First-principles data

crystal & symmetry & functional & remark & result \\
\hline
BaF$_{6}$Pd & No. 166 & r2SCAN & has imaginary modes & minimum phonon frequency (negative if imaginary) -50 cm⁻¹; ω$_{max}$ 642 cm⁻¹; highest Γ-point LO phonon wavenumber 636 cm⁻¹ \\
Ca$_{2}$O$_{6}$WZn & No. 12 & r2SCAN & has imaginary modes & minimum phonon frequency (negative if imaginary) -125 cm⁻¹; ω$_{max}$ 841 cm⁻¹ \\
CoSn$_{3}$ & No. 64 & r2SCAN & has imaginary modes & minimum phonon frequency (negative if imaginary) -13 cm⁻¹; ω$_{max}$ 206 cm⁻¹ \\
SrLa3Ni2O8 & Amm2 & r2SCAN+U & has imaginary modes & minimum phonon frequency (negative if imaginary) -24 cm⁻¹; ω$_{max}$ 695 cm⁻¹; highest Γ-point LO phonon wavenumber 689 cm⁻¹ \\
KTlMn2Cl6 & C2/c & r2SCAN+U+rVV10 & has imaginary modes & minimum phonon frequency (negative if imaginary) -13 cm⁻¹; ω$_{max}$ 345 cm⁻¹; highest Γ-point LO phonon wavenumber 345 cm⁻¹ \\
SrLaVO4 & I4mm & r2SCAN+U & has imaginary modes & minimum phonon frequency (negative if imaginary) -67 cm⁻¹; ω$_{max}$ 817 cm⁻¹; highest Γ-point LO phonon wavenumber 723 cm⁻¹ \\
BiCu$_{2}$O$_{4}$ & No. 70 & r2SCAN & has imaginary modes & minimum phonon frequency (negative if imaginary) -369 cm⁻¹ \\
AlS$_{4}$SrY & No. 11 & r2SCAN & has imaginary modes & minimum phonon frequency (negative if imaginary) -76 cm⁻¹; ω$_{max}$ 528 cm⁻¹; highest Γ-point LO phonon wavenumber 528 cm⁻¹ \\
SnSe5 & C2/m & r2SCAN+rVV10 & has imaginary modes & minimum phonon frequency (negative if imaginary) -48 cm⁻¹; ω$_{max}$ 270 cm⁻¹; highest Γ-point LO phonon wavenumber 270 cm⁻¹ \\
NaTb(SO$_{4}$)$_{2}$·H$_{2}$O & No. 152 & r2SCAN & has imaginary modes & minimum phonon frequency (negative if imaginary) -145 cm⁻¹; ω$_{max}$ 3805 cm⁻¹; highest Γ-point LO phonon wavenumber 3805 cm⁻¹ \\
AgGeO$_{5}$Ta & No. 15 & r2SCAN & has imaginary modes & minimum phonon frequency (negative if imaginary) -16 cm⁻¹; ω$_{max}$ 948 cm⁻¹ \\
O$_{8}$P$_{2}$W & No. 62 & r2SCAN+rVV10 & has imaginary modes & minimum phonon frequency (negative if imaginary) -34 cm⁻¹; ω$_{max}$ 1347 cm⁻¹; highest Γ-point LO phonon wavenumber 1347 cm⁻¹ \\